Calculated properties

Within DFT (r2SCAN), AlGaInAs₃ in P3m1, trigonal (+3% uniaxial strain along [0001], other dimensions held) is found to have a calculated VBM–CBM gap of 0.41 eV.
Within r2SCAN+U, CoTl₂Na₂F₆ in C2/m, monoclinic is found to have an effective electron mass at 4° to the a direction of 0.60 m_e, an electron effective mass me* along the b direction of 0.64 m_e and an effective electron mass at 4° to the ab-plane normal of 2.6 m_e.
olivine-type ZnTm₂S₄ was studied in DFT (r2SCAN), where its mean Bader effective charge QB of Tm equals 2.02 e, its mean Bader effective charge QB of Zn equals 0.95 e and its mean Bader effective charge QB of S equals -1.25 e.
Ga₂Ir₂FeTi₂Mg in P4̄m2, tetragonal was studied in DFT (r2SCAN), where its enthalpy of formation equals -0.59 eV atom⁻¹.